MACE-MPA-0 (machine-learned potential) run on In12P6BiSb4As (Cm, #8) finished: unit-cell volume (48 atoms) = 1482 Å³
PBEsol+U+D4 run on ZnInNO (Pmc21, #26) finished: unit-cell volume = 108.0 Å³, number of atoms in the cell = 8
PBEsol run on TiW2NiSi4 (Pm, #6) finished: unit-cell volume (Z = 1) = 108.2 Å³
r2SCAN run on YFeB2O6 (R-3, #148) (remark: not the ground state) finished: unit-cell volume (hexagonal axes) = 311.0 Å³, number of atoms in the cell = 30
r2SCAN run on cubic Pb2ScNbO6 (Fm-3m) finished: unit-cell volume (Z = 4) = 539.5 Å³
PBE run on TmFe2Al (Pnma, #62) finished: unit-cell volume (16 atoms) = 266.2 Å³
LDA run on HgZnSeTe (R3m, #160) finished: unit-cell volume (hexagonal axes) = 328.9 Å³, number of formula units Z = 3
PET-OMat-S (machine-learned potential) run on PdCo3 (P4/mmm) finished: unit-cell volume (Z = 1) = 48.33 Å³
r2SCAN run on BiGeSbO6 (P312) finished: unit-cell volume = 114.8 Å³, number of formula units Z = 1
PBEsol run on Na2LiNbS4 (P-42m) finished: unit-cell volume (8 atoms) = 284.3 Å³
PET-OMat-S (machine-learned potential) run on CuMnGaSe3 (P1, #1) finished: unit-cell volume = 140.8 Å³, number of formula units Z = 1
LDA run on tetragonal germanium dioxide finished: unit-cell volume = 54.46 Å³, number of formula units Z = 2
HSE06 run on PtGeSi (P-62m) (remark: doubtful: this method may have relaxed the cell to another structure than the given one) finished: unit-cell volume = 151.6 Å³, number of formula units Z = 3, volume per atom = 16.84 Å³
r2SCAN run on Ca2RhSnGe (C2/m, #12) finished: unit-cell volume (Z = 4) = 468.2 Å³
PBEsol0+SOC run on Cd2Mg2SeTe3 (R3m, #160) finished: unit-cell volume (hexagonal axes, 24 atoms) = 760.2 Å³
optB86b-vdW run on W2SeSI2 (Imm2, #44) finished: unit-cell volume = 564.7 Å³, number of atoms in the cell = 24
r2SCAN run on Zr3Te (Amm2, #38) finished: unit-cell volume = 195.7 Å³, number of formula units Z = 2, volume per atom = 24.46 Å³
r2SCAN run on In3GaO6 (R-3, #148) finished: unit-cell volume (hexagonal axes) = 733.2 Å³, number of formula units Z = 6, volume per atom = 12.22 Å³
PBEsol run on MnNi2CuN (P4/mmm, #123) (remark: not the ground state) finished: unit-cell volume = 51.91 Å³, number of formula units Z = 1
LDA run on CoCu3 (I4/mmm, #139) finished: unit-cell volume = 85.41 Å³, number of atoms in the cell = 8, volume per atom = 10.68 Å³
r2SCAN run on MgCd2HgSTe3 (Pm, #6) finished: unit-cell volume (8 atoms) = 258.6 Å³
PET-MAD-S 1.6 (machine-learned potential) run on InGaO3 (R3c) finished: unit-cell volume (hexagonal axes) = 329.7 Å³, number of atoms in the cell = 30
PET-MAD-S 1.6 (machine-learned potential) run on Ba2SnGeF12 (C2/m, #12) finished: unit-cell volume = 463.3 Å³, number of formula units Z = 2
PBEsol run on CoCu8 (I4/mmm, #139) finished: unit-cell volume = 201.6 Å³, number of formula units Z = 2, volume per atom = 11.20 Å³
r²SCAN+rVV10 run on Cu2PuS3 (P21/m) finished: unit-cell volume = 229.4 Å³, number of atoms in the cell = 12
PBEsol run on TaTi4C5 (R-3m, #166) finished: unit-cell volume (hexagonal axes) = 304.2 Å³, number of atoms in the cell = 30
r²SCAN+rVV10 run on NaScIn2Br6 (R3, #146) finished: unit-cell volume (hexagonal axes, Z = 3) = 928.8 Å³, volume per atom = 30.96 Å³
EAM (force field) run on Fe2Co3 (I4/mmm, #139) finished: unit-cell volume (Z = 2) = 113.0 Å³
PBE run on Zr5C2N3 (C2/m, #12) finished: unit-cell volume (Z = 2) = 250.5 Å³, volume per atom = 12.52 Å³
MACE-MPA-0 (machine-learned potential) run on Cu2ZnGa2Se3S2 (Cm, #8) finished: unit-cell volume (Z = 2) = 429.6 Å³
r2SCAN run on CaPb2SnTe2S2 (P2/m, #10) finished: unit-cell volume = 239.4 Å³, number of formula units Z = 1
PBEsol run on PdFe4Pt2 (Cm) finished: unit-cell volume (14 atoms) = 183.2 Å³